First-principles data

According to linear response in r2SCAN, Sr3In2Ge (space group Cmcm) has an electron-phonon coupling constant of 0.29. At the linear response in r2SCAN level, Ba2Zn6Ge3 (space group #189) shows an electron-phonon coupling constant of 0.65. At the linear response in r2SCAN level, Sc2Hf5N7 (space group #139) shows an electron-phonon coupling constant of 0.71. At the linear response in r2SCAN level, Nb2Ru6B (space group Fm-3m) shows an electron-phonon coupling constant of 0.43. According to linear response in r2SCAN, ScZr2 (space group #63) has an electron-phonon coupling constant of 0.43.